r2SCAN+rVV10 predicts that amorphous Ti39Al37Hf24 oxide (remark: a learned potential made the glass) has a harmonic phonon specific heat at 100 K of 0.171 kJ/(kg K), a harmonic phonon specific heat at 150 K of 0.278 kJ/(kg K), a harmonic phonon specific heat at 200 K of 0.368 kJ/(kg K), a harmonic phonon specific heat at 250 K of 0.438 kJ/(kg K), a harmonic phonon specific heat at 300 K of 0.491 kJ/(kg K) and a harmonic phonon specific heat at 400 K of 0.562 kJ/(kg K).